Simulation summary

Experiment gives LiCl (NaCl structure, Fm-3m) a band gap of 9.4 eV. wurtzite LiCl was studied in r2SCAN, where its computed energy gap equals 6.68 eV.